DFT-r2SCAN predicts that trigonal Fe2Ge2MnNi (No. 164) has a unit cell volume of 72.96 Å³ and a number of formula units Z of 1.
DFT-r2SCAN predicts that tetragonal Cs2F5Mn (No. 123) has a unit cell volume of 173.1 Å³ and a number of atoms in the cell of 8.
r²SCAN+U+rVV10 predicts that orthorhombic Cl3CuIRb2 (No. 41) has a unit cell volume (Z = 4) of 858.2 Å³.
MACE-MPA-0 (machine-learned potential) predicts that trigonal CSi5 (No. 156) has a unit cell volume (6 atoms) of 102.3 Å³.
WC gives monoclinic ordered AgGa2AsSe0.5S1.5 (No. 5) a unit cell volume of 542.7 Å³ and a number of atoms in the cell of 24.
DFT-r2SCAN gives SmMg3Tl2 (C2/m) a unit cell volume (12 atoms) of 292.2 Å³ and a volume per atom of 24.35 Å³.
PET-OMat-S (machine-learned potential) predicts that LaYCoNiSe6 (R3) has a unit cell volume (hexagonal axes) of 625.6 Å³ and a number of formula units Z of 3.
PBE+D3 predicts that monoclinic AsGa6Sb5 (No. 8) has a unit cell volume (24 atoms) of 687.3 Å³ and a volume per atom of 28.64 Å³.
EAM (force field) gives Al3NiPt4 (I4/mmm) (remark: doubtful: it relaxed to a cell whose proportions differ from the given one's by over 8%) a unit cell volume of 232.0 Å³ and a number of formula units Z of 2.
DFT-r2SCAN gives orthorhombic AlTaTiW (No. 47) a unit cell volume of 65.16 Å³ and a number of atoms in the cell of 4.
DFT-r2SCAN predicts that rhombohedral Au3Ga3Li (No. 160) has a unit cell volume (hexagonal axes, 21 atoms) of 366.2 Å³ and a volume per atom of 17.44 Å³.
MEAM (force field) predicts that omega-titanium has a unit cell volume (3 atoms) of 52.39 Å³.